Computed values

Co3Pt2Ga8 (Cmmm) was studied in r2SCAN meta-GGA, where its cell volume V (Z = 2) equals 387.1 Å³.

Within r2SCAN meta-GGA, Cs4BeAs2 (No. 166) is found to have a cell volume V (hexagonal axes, 21 atoms) of 912.8 Å³.